tetragonal Fe3Co (P4/mmm) was studied in r2SCAN+DMFT at 600 K with a fixed double counting, paramagnetic, with an assumed rate for phonons, where its resistivity at 600 K by DMFT equals 69 μΩ cm and its paramagnet's Seebeck coefficient at 600 K by DMFT equals -1 μV/K.
orthorhombic ordered FeGa0.25Al0.75 (Pmmm) was studied in r2SCAN+DMFT at 600 K with a fixed double counting, paramagnetic, with an assumed rate for phonons, where its resistivity at 600 K by DMFT equals 98 μΩ cm and its Seebeck coefficient at 600 K by DMFT equals -4.7 μV/K.
Within r2SCAN+DMFT at 600 K with a fixed double counting, paramagnetic, with an assumed rate for phonons, rhombohedral Nd2CoOs3 (R-3m) (remark: with mostly assumed scattering) is found to have a resistivity at 600 K by DMFT of 54 μΩ cm and a Seebeck coefficient at 600 K by DMFT of -11.4 μV/K.